Simulation summary

Within PBEsol, the WBaN3(010) surface (space group C2/m, no. 12) (film thickness 3.9 Å) is found to have a valence band maximum below the vacuum level of 3.0 eV.
The (102) surface of BaNi2Ge2 (space group I4/mmm) (no spin) was studied in r2SCAN, where its work function φ equals 3.8 eV.